We ran HSE on Zn₃CdBi₂P₂N₈ (P1, triclinic) and found that its minimum optical phonon frequency ω_min at the Γ point (imaginary modes negative) is 79.20 cm⁻¹.

We ran HSE on RbSnH (P2₁/m, monoclinic) (using the KSnH cell parameters) and found that its minimum optical phonon frequency ω_min at the Γ point (imaginary modes negative) is 64.87 cm⁻¹.

When WRu₂Ni (P4/mmm, tetragonal) (under uniaxial strain of -2% in the [001] direction) is calculated with GGA-PBEsol, the minimum optical phonon frequency ω_min at the Γ point (imaginary modes negative) is 124.2 cm⁻¹.

When CuGeP₂ (I4̄2d, tetragonal) is calculated with PET-OMat-S (machine-learned potential), the minimum optical phonon frequency ω_min at the Γ point (imaginary modes negative) is 96.27 cm⁻¹.

We ran SevenNet-l3i5 (machine-learned potential) on Ti₅MoN₆ (P3̄m1, trigonal) and found that its minimum optical phonon frequency ω_min at the Γ point (imaginary modes negative) is -93.77 cm⁻¹.

We ran GFN1-xTB (tight binding) on W₃MoSe₈ (P6̄m2, hexagonal) (under biaxial strain of +2.4% in the (0001) plane) (remark: doubtful: it relaxed to a cell whose proportions differ from the given one's by over 8%) and found that its minimum optical phonon frequency ω_min at the Γ point (imaginary modes negative) is 13.25 cm⁻¹.

When SrCa₃Sn₂O₈ (Pm, monoclinic) is calculated with r²SCAN, the minimum optical phonon frequency ω_min at the Γ point (imaginary modes negative) is 103.9 cm⁻¹.

We ran PET-MAD-S 1.6+D3(BJ) (machine-learned potential) on Al₃B₂As₅ (Imm2, orthorhombic) (under biaxial strain of +1.5% in the (100) plane) and found that its minimum optical phonon frequency ω_min at the Γ point (imaginary modes negative) is 86.21 cm⁻¹.

When ilmenite-type calcium metaplumbate (R3̄, rhombohedral) is calculated with r²SCAN, the minimum optical phonon frequency ω_min at the Γ point (imaginary modes negative) is 102.6 cm⁻¹, the average electronic part of the relative permittivity is 4.448, the long-wavelength index of refraction (isotropic average) is 2.109 and the extraordinary minus ordinary refractive index is -0.185.

When RuCu₂Ag (P3m1, trigonal) is calculated with GGA-PBEsol, the minimum optical phonon frequency ω_min at the Γ point (imaginary modes negative) is 64.48 cm⁻¹.

We ran r²SCAN on TiCuZnCd (Pmmm, orthorhombic) (using the TiCuZnAl cell parameters) and found that its minimum optical phonon frequency ω_min at the Γ point (imaginary modes negative) is 111.2 cm⁻¹.

We ran SevenNet-0 (machine-learned potential) on WAu₅ (R32, rhombohedral) and found that its minimum optical phonon frequency ω_min at the Γ point (imaginary modes negative) is 27.72 cm⁻¹.

When ScZrZn₄Ga₂ (P6̄m2, hexagonal) is calculated with GGA-PBEsol, the minimum optical phonon frequency ω_min at the Γ point (imaginary modes negative) is 93.56 cm⁻¹, the phonon contribution to the basal-plane electrical resistivity at room temperature is 91.50 μΩ·cm, the phonon resistivity ρph parallel to c at room temperature is 61.74 μΩ·cm, the electron-phonon interaction constant lambda is 0.845 and the mean free path of electrons at room temperature is 2.306 nm.

When HfFeCoGa (F-43m) is calculated with GGA-PBEsol, the minimum optical phonon frequency ω_min at the Γ point (imaginary modes negative) is 194.6 cm⁻¹.

When MgTlO6Br (P312) (on the lattice of MgTlO6I) is calculated with GGA-PBEsol, the minimum optical phonon frequency ω_min at the Γ point (imaginary modes negative) is 75.86 cm⁻¹.

When Ag2ZnSiS2Se2 (Fmm2) (on the lattice of Ag2ZnGeS2Se2) is calculated with r²SCAN, the minimum optical phonon frequency ω_min at the Γ point (imaginary modes negative) is 41.29 cm⁻¹.

When MgScAuPt (P4mm, tetragonal) is calculated with PET-MAD-S 1.6 (machine-learned potential), the minimum optical phonon frequency ω_min at the Γ point (imaginary modes negative) is 66.14 cm⁻¹.

When SrCaBr₂ (R3̄m, rhombohedral) (under uniaxial strain of +3% in the [11̄00] direction) is calculated with r²SCAN, the minimum optical phonon frequency ω_min at the Γ point (imaginary modes negative) is 40.98 cm⁻¹.

We ran PET-OMat-S (machine-learned potential) on rock-salt HfC (Fm-3m) (+0.5% uniaxial strain along [110]) and found that its minimum optical phonon frequency ω_min at the Γ point (imaginary modes negative) is 356.4 cm⁻¹.

When BaFeO3 (Pm-3m) (-0.75% biaxial strain in the (001) plane) is calculated with BEEF-vdW, the minimum optical phonon frequency ω_min at the Γ point (imaginary modes negative) is -29.54 cm⁻¹.

When divanadium carbide (R3̄m, rhombohedral) (using the Mo₂C cell parameters) is calculated with GAM, the minimum optical phonon frequency ω_min at the Γ point (imaginary modes negative) is 197.4 cm⁻¹.

We ran r²SCAN on CdHgS2 (Pmc21) and found that its minimum optical phonon frequency ω_min at the Γ point (imaginary modes negative) is 22.19 cm⁻¹, its isotropic average of the lattice thermal conductivity tensor at room temperature is 1.422 W m-1 K-1 and its isotropic average of the lattice thermal conductivity tensor at room temperature in the absence of isotopic disorder is 1.435 W m-1 K-1.

We ran WC on Mg₆Al₂N (Fm3̄m, cubic) and found that its minimum optical phonon frequency ω_min at the Γ point (imaginary modes negative) is 115.7 cm⁻¹.

We ran GGA-PBEsol on PbWF₆ (Fm3̄m, cubic) and found that its minimum optical phonon frequency ω_min at the Γ point (imaginary modes negative) is -27.18 cm⁻¹.